Computed values

With r²SCAN, we obtain for alpha-PbO2-type tin dioxide (Pbcn, orthorhombic) a rms displacement along one axis at 298 K (Sn) of 0.054 Å and a rms displacement along one axis at 298 K (O) of 0.071 Å. With r2SCAN+U, we obtain for Ca2TaMoO6 (P21/c) (at 600 K) a median free path (heat carriers) of 19 nm, a median speed (heat carriers) of 3.3 km/s and a median lifetime (heat carriers) of 4.7 ps. Calculations on Zr3Co on amorphous ZrO2 with r2SCAN with HSE06 band edges (remark: a learned potential made the glass; doubtful) yield a hole barrier of 4.228 eV. Calculations on BiIn3Pd4Ba2 (P-4m2, tetragonal) with r²SCAN yield a calculated band gap of 0.00 eV. With r2SCAN+rVV10, we obtain for amorphous 73.4SnO2-26.6In2O3 (mol%) (remark: a learned potential made the glass) a harmonic heat capacity (100 K) of 0.159 J/(g K), a harmonic heat capacity (150 K) of 0.234 J/(g K), a harmonic heat capacity (200 K) of 0.292 J/(g K), a harmonic heat capacity (250 K) of 0.335 J/(g K), a harmonic heat capacity (300 K) of 0.367 J/(g K) and a harmonic heat capacity (400 K) of 0.407 J/(g K). Calculations on BaSiN2(010) on SrMg2Bi2(10-11) with r2SCAN+rVV10 yield a work of separation of 0.747 J/m², a shortest distance across of 2.15 Å and an interface dipole of -2.39 eV. Calculations on orthorhombic La4310 (Cmce, orthorhombic) with r²SCAN (remark: the magnetic order is undecided) yield a largest atomic moment of 1.30 μB, a magnetisation of 0.23 T, a size of the spin polarisation at Fermi level of 100 % and a lead of parallel spins over the best other order of 0.0 meV per magnetic atom. Calculations on Vac_Bi in dibismuth trimolybdenum dodecaoxide (Bi2Mo3O12) (P21/c, monoclinic) (4e site (0.09, 0.13, 0.42)) with r2SCAN with HSE06 band edges (remark: further charges may be stable) yield a unpaired electrons (charge +3) of 0.00, a unpaired electrons (charge +2) of 1, a unpaired electrons (charge +1) of 2 and a unpaired electrons (charge -3) of 0.00.